Calculated properties

1. PbSe3 (space group P21/m), (001) surface, ending in Se over Pb and, on the other side, ending in Se over Se and Se: r2SCAN+rVV10 surface energy averaged over both terminations 0.22 J/m², mean tensile surface stress averaged over in-plane directions 0.0 N/m
2. tetragonal InO8P2Sc(310) surface (space group I-4m2), outermost layer O (out of InPO2), subsurface O, O, ScP and O and, on the other side, outermost layer O, subsurface O, InPO (out of InPO2) and O: r2SCAN surface energy averaged over both terminations 0.86 J/m², occupied surface-state energy relative to the VBM 0.36 eV, depth of empty surface states below the conduction band minimum 0.48 eV, mean tensile surface stress averaged over in-plane directions 2.2 N/m
3. tetragonal BiCu2O2S2Y(100) surface (space group P4mm), outermost layer BiCuOS, subsurface YCuOS and, on the other side, outermost layer YCuOS, subsurface BiCuOS: r2SCAN surface energy averaged over both terminations 0.76 J/m², mean tensile surface stress averaged over in-plane directions -0.7 N/m
4. cubic Ba2O6TeZn(100) surface (space group Fm-3m), outermost layer O, subsurface 2 Ba and, on the other side, outermost layer ZnTeO4, subsurface O: r2SCAN surface energy averaged over both terminations 1.22 J/m², occupied surface-state energy relative to the VBM 0.66 eV, depth of empty surface states below the conduction band minimum 0.41 eV, mean tensile surface stress averaged over in-plane directions 1.5 N/m
5. tetragonal AlFe2Mn(101) surface (space group I4mm), outermost layer a half-occupied layer of Fe, subsurface Mn and, on the other side, outermost layer a half-occupied layer of Fe, subsurface Al: r2SCAN surface energy averaged over both terminations 2.20 J/m², mean tensile surface stress averaged over in-plane directions 1.8 N/m
6. orthorhombic Mg2RhZn(110) surface (space group Cmcm), outermost layer 2 Zn, subsurface Mg and, on the other side, outermost layer Mg, subsurface Rh: r2SCAN surface energy averaged over both terminations 1.38 J/m², mean tensile surface stress averaged over in-plane directions 1.1 N/m
7. half-Heusler MnNiSb(100) surface (space group F-43m), outermost layer a half-occupied layer of Ni, subsurface MnSb: r2SCAN surface energy averaged over both terminations 1.45 J/m², mean tensile surface stress averaged over in-plane directions 0.6 N/m
8. MgCo6AsP3 (space group Amm2), (011) surface, ending in Mg over 2 Co and, on the other side, ending in Co over AsP: r2SCAN surface energy averaged over both terminations 1.81 J/m², mean tensile surface stress averaged over in-plane directions 2.6 N/m
9. tetragonal Ge2NpRh2(001) surface (space group I4/mmm), outermost layer Np, subsurface Ge and, on the other side, outermost layer Ge, subsurface 2 Rh: r2SCAN surface energy averaged over both terminations 1.31 J/m², mean tensile surface stress averaged over in-plane directions 0.2 N/m
10. tetragonal Ca5InPd2(101) surface (space group I4/mcm), outermost layer Ca, subsurface Ca and Pd and, on the other side, outermost layer Ca, subsurface Pd: r2SCAN surface energy averaged over both terminations 0.76 J/m², mean tensile surface stress averaged over in-plane directions 0.5 N/m
11. Cd8Te7Se (space group F-43m), (100) surface, ending in half a plane of Cd over Te3Se and, on the other side, ending in half a plane of Cd over 4 Te: r2SCAN+rVV10 surface energy averaged over both terminations 0.45 J/m², mean tensile surface stress averaged over in-plane directions 0.1 N/m
12. cubic antiperovskite Ca3NP(210) surface, outermost layer CaP, subsurface Ca2N and, on the other side, outermost layer Ca2N, subsurface CaP: r2SCAN surface energy averaged over both terminations 1.07 J/m², mean tensile surface stress averaged over in-plane directions 0.9 N/m
13. tetragonal Au2Ho2Sn(001) surface (space group P42/mnm), outermost layer Au, subsurface Sn and, on the other side, outermost layer 2 Ho, subsurface Au: r2SCAN surface energy averaged over both terminations 1.38 J/m², mean tensile surface stress averaged over in-plane directions 0.6 N/m
14. orthorhombic CuFeGe2Mn(100) surface (space group Pmma), outermost layer MnCu, subsurface FeGe2 and, on the other side, outermost layer FeGe2, subsurface MnCu: r2SCAN surface energy averaged over both terminations 1.40 J/m², mean tensile surface stress averaged over in-plane directions 0.2 N/m
15. tetragonal AgBaCuSb2(001) surface (space group P4/nmm), outermost layer Cu, subsurface 2 Sb and, on the other side, outermost layer Ba, subsurface Sb: r2SCAN+rVV10 surface energy averaged over both terminations 0.84 J/m², mean tensile surface stress averaged over in-plane directions 0.2 N/m
16. trigonal F6NiSrZn(10-11) surface (space group P-31c), outermost layer F, subsurface F and Zn and, on the other side, outermost layer F, subsurface F and Ni: r2SCAN+U surface energy averaged over both terminations 0.71 J/m², occupied surface-state energy relative to the VBM 0.36 eV, depth of empty surface states below the conduction band minimum 1.12 eV, mean tensile surface stress averaged over in-plane directions 0.4 N/m
17. orthorhombic Au2CaLa3(011) surface (space group Pmc21), outermost layer La, subsurface La, Au and La and, on the other side, outermost layer Au, subsurface La: r2SCAN surface energy averaged over both terminations 0.89 J/m², mean tensile surface stress averaged over in-plane directions 1.3 N/m
18. monoclinic Bi3S6Sb(001) surface (space group P21/m), outermost layer S, subsurface Bi: r2SCAN+rVV10 surface energy averaged over both terminations 0.32 J/m², mean tensile surface stress averaged over in-plane directions 0.2 N/m
19. tetragonal As4Cd2GeSn(101) surface (space group I-4), outermost layer As, subsurface Sn and, on the other side, outermost layer Cd, subsurface As and Cd: r2SCAN+rVV10 surface energy averaged over both terminations 0.86 J/m², mean tensile surface stress averaged over in-plane directions 0.1 N/m
20. chalcopyrite As2MgSn(101) surface (space group I-42d), outermost layer a half-occupied layer of As, subsurface Mg, As and Sn: r2SCAN+rVV10 surface energy averaged over both terminations 0.85 J/m², depth of empty surface states below the conduction band minimum 0.22 eV, mean tensile surface stress averaged over in-plane directions 1.9 N/m
21. AgZn2GaO4 (space group I-42m), (110) surface, ending in O over 2 Zn and, on the other side, ending in AgGaO2 over O: r2SCAN surface energy averaged over both terminations 1.09 J/m², occupied surface-state energy relative to the VBM 0.13 eV, mean tensile surface stress averaged over in-plane directions -0.2 N/m
22. Sr2AgIrO6 (space group P-1), (001) surface, ending in O over O and AgIrO and, on the other side, ending in Sr2O2 over O and AgIrO2: r2SCAN surface energy averaged over both terminations 0.98 J/m², depth of empty surface states below the conduction band minimum 0.15 eV, mean tensile surface stress averaged over in-plane directions 0.6 N/m
23. stannite Cu2HgSiTe4(101) surface (space group I-42m), outermost layer a half-occupied layer of Hg, subsurface Te: r2SCAN+rVV10 surface energy averaged over both terminations 0.49 J/m², mean tensile surface stress averaged over in-plane directions 0.0 N/m
24. L10 PdZn (space group P4/mmm), (001) surface, ending in Pd over Zn and, on the other side, ending in Zn over Pd: r2SCAN surface energy averaged over both terminations 1.77 J/m², mean tensile surface stress averaged over in-plane directions 1.3 N/m